DFT results

We ran r2SCAN meta-GGA on LaAsS4 (I41/a) and found that its crystal density is 3.991 g/cm³, its mean NN distance is 2.308 Å, its a-axis length is 6.253 Å, its cell length c is 14.56 Å and its average As-site bond length (4 nearest neighbors) is 2.183 Å. When SrCaAl4Pt2Pb2 (Amm2) is calculated with r2SCAN meta-GGA, the crystal density is 7.720 g/cm³, the mean NN distance is 2.715 Å, the a-axis length is 6.129 Å, the unit cell dimension b is 6.147 Å, the cell length c is 11.88 Å and the mean interatomic distance between strontium and its 16 nearest neighbouring atoms is 3.532 Å. When amorphous GeTeSe8 is calculated with r²SCAN+rVV10 (remark: a learned potential made the glass), the volumetric mass density is 4.34 g/cm³. We ran r²SCAN+U on ZrWO4 (P2/c, No. 13) and found that its crystal density is 7.72 g/cm³ and its energy above the convex hull of competing phases is 71 meV per atom. When Ti3N (P42/mnm, No. 136) is calculated with r2SCAN meta-GGA, the crystal density is 4.71 g/cm³, the cohesive energy is 5.80 eV atom⁻¹ and the total DOS at the Fermi energy is 0.222 per eV per atom. We ran r²SCAN+rVV10 on amorphous Zr–Bi–Ti–O (17.9 at.% Zr, 10.5 at.% Bi, 6.7 at.% Ti and 64.9 at.% O) (remark: a learned potential made the glass) and found that its volumetric mass density is 6.29 g/cm³. When Na3Ti3Mo4Si4N16 (P3m1, No. 156) is calculated with r2SCAN meta-GGA, the crystal density is 4.88 g/cm³, the cohesive energy is 5.59 eV atom⁻¹ and the total DOS at the Fermi energy is 0.07 per eV per atom. When Ba2CuCoN2 (P21/c, No. 14) is calculated with r2SCAN meta-GGA, the crystal density is 5.69 g/cm³, the energy above the convex hull of competing phases is -3 meV per atom and the cohesive energy is 4.24 eV atom⁻¹. We ran r2SCAN meta-GGA on Ni6Ag3Cd2In13 (P3m1, No. 156) and found that its crystal density is 8.45 g/cm³, its cohesive energy is 3.04 eV atom⁻¹ and its total DOS at the Fermi energy is 0.324 per eV per atom. When amorphous Al–Si–Ta–O (14.6 at.% Al, 14.3 at.% Si, 5.9 at.% Ta and 65.2 at.% O) is calculated with a learned potential, the density (d) is 3.384 g/cm³, the total atomic number density is 70.083 atoms/nm³ and the mean cation coordination number is 4.289. We ran r2SCAN meta-GGA on AlMo4N5 (Cmcm, No. 63) and found that its crystal density is 8.12 g/cm³, its energy above the convex hull of competing phases is 307 meV per atom, its cohesive energy is 5.46 eV atom⁻¹ and its total DOS at the Fermi energy is 0.40 per eV per atom. When Li2MnVO4F (Pnma, No. 62) is calculated with r²SCAN+U, the crystal density is 3.28 g/cm³ and the energy above the convex hull of competing phases is 43 meV per atom. When K2PdS2 (Immm) is calculated with r²SCAN+rVV10, the crystal density is 3.49 g/cm³, the energy above the convex hull of competing phases is -82 meV per atom and the cohesive energy is 3.57 eV atom⁻¹. We ran r2SCAN meta-GGA on Ag2HgGeTe2S2 (C2, No. 5) and found that its crystal density is 6.19 g/cm³, its energy above the convex hull of competing phases is 44 meV per atom and its cohesive energy is 2.76 eV atom⁻¹. When PrNi2GeP (P4/nmm) is calculated with r2SCAN meta-GGA, the crystal density is 7.48 g/cm³, the energy above the convex hull of competing phases is 66 meV per atom and the total DOS at the Fermi energy is 0.55 per eV per atom. We ran r2SCAN meta-GGA on Cu5Au2Zn (I4/mmm, No. 139) (remark: elastically unstable) and found that its crystal density is 12.2 g/cm³.